First-principles data

## LiMgH3 (R-3)
r2SCAN results
cell volume V (hexagonal axes, Z = 6): 284.3 Å³

## KTcO3 (Pm-3m)
r2SCAN results
cell volume V (Z = 1): 58.65 Å³
volume per atom: 11.73 Å³

## InGaPI (P4mm)
LDA results
cell volume V: 102.6 Å³
number of formula units Z: 1

## CuCd3Os4O14 (C2)
r2SCAN+U results
cell volume V (Z = 2): 519.2 Å³

## C15 CaAl2 (Fd-3m)
PBE results
cell volume V (24 atoms): 512.9 Å³

## CaWSe4 (I41/a)
optB88-vdW results
cell volume V: 675.1 Å³
number of atoms in the cell: 24

## ScReC2 (R3m)
r2SCAN results
cell volume V (hexagonal axes): 130.4 Å³
number of atoms in the cell: 12

## Bi16Sc15TaO48 (R3)
r2SCAN results
cell volume V (hexagonal axes): 3295 Å³
number of atoms in the cell: 240

## Li2Bi2O2SSe (P4mm)
r2SCAN+D3(BJ) results
cell volume V: 133.9 Å³
number of atoms in the cell: 8
volume per atom: 16.74 Å³

## Ta2V2Cr7WMo4 (I-42m)
PBEsol results
cell volume V: 434.2 Å³
number of atoms in the cell: 32

## Co8Si3Ge (Pm)
PBEsol results
cell volume V: 125.5 Å³
number of atoms in the cell: 12

## Hf5Ir2Pt9 (C2/m)
r2SCAN results
cell volume V (Z = 2): 522.2 Å³